{"compound": "MgS2", "space_group": "#205", "method": "PET-OMat-S (machine-learned potential)", "unit cell volume [Å³]": 231.1, "number of formula units Z": 4, "volume per atom [Å³]": 19.26}
{"compound": "PtTa", "space_group": "#129", "method": "HSE12s", "unit-cell volume (4 atoms) [Å³]": 66.29}
{"compound": "VRu16Bi7O48", "space_group": "#162", "method": "r2SCAN", "conventional cell volume [Å³]": 887.0, "number of formula units Z": 1}
{"compound": "C16H28N2O2Hg", "space_group": "#5", "method": "r2SCAN+rVV10", "conventional cell volume [Å³]": 1693, "number of formula units Z": 4, "volume per atom [Å³]": 8.635}